Computed values

According to DFT (PBE), Ti4Nb3Sn in Im-3m has an enthalpy of formation of -0.07 eV atom⁻¹.
At the DFT (r2SCAN) level, EuIr<sub>3</sub>P in P4/nmm, tetragonal shows an enthalpy of formation of -0.69 eV atom⁻¹.